Simulation summary

Task: estimate the HSE06 hybrid DFT result for Ge on Si's site next to interstitial Ni in diamond cubic Si in Fd-3m (remark: Ge_Si–Ni_i(0) is lower with its parts further apart; shallow levels aren't counted).
Answer: lowest stable q 0 e

Task: estimate the HSE06 hybrid DFT result for the Mg-N pair (MgCu–NO) in cuprite (Cu2O) (remark: Mg_Cu–N_O(0) has rearranged away from the named sites; shallow levels aren't counted).
Answer: lowest stable q 0 e